According to AM05, CdTe2Zn (P-4m2, #115) (+2% strain applied along the [110] axis) has a mean electron effective mass of 0.07 m_e.
According to r2SCAN+rVV10, AgInTeS (Cc) has a mean electron effective mass of 0.11 m_e.
According to GGA-PBEsol, Ba2AuP (Fm-3m) has a mean electron effective mass of 0.12 m_e.
At the r²SCAN level, Cs3PO4 (Pnma) shows a mean electron effective mass of 0.61 m_e.
According to SG4, AlAu2GaO4 (Pmma, #51) (remark: doubtful: the gap is so narrow that the bands may be inverted) has a mean electron effective mass of 0.46 m_e.
According to r2SCAN+rVV10, C23H16 (P-1, #2) has a mean electron effective mass of 3.50 m_e.
At the r²SCAN level, Ag2F6Y (C2/m, #12) shows a mean electron effective mass of 19.00 m_e.
According to r²SCAN, Ga4AlAs3Sb2 (Imm2) (at 2 GPa) has a mean electron effective mass of 0.07 m_e.
According to GGA-PBEsol, FrGaS2 (C2/c, #15) has a mean electron effective mass of 0.26 m_e.
At the r²SCAN level, DyLiO2 (Pnma, #62) shows a mean electron effective mass of 1.00 m_e.
At the GGA-PBEsol level, AsGaInP (Pmm2, #25) ((001) in-plane biaxial strain of +1.6%) (remark: doubtful: the gap is so narrow that the bands may be inverted) shows a mean electron effective mass of 0.02 m_e.
According to r2SCAN+rVV10, Rb3Ta2AsS11 (Cc) has a mean electron effective mass of 2.10 m_e.